Calculated properties

When Ba3Sn2P4 (P2_1/c) is calculated with r2SCAN+rVV10 with HSE06 band edges, the p type limit above valence band is -0.17 eV and the n type limit below conduction band is -0.36 eV.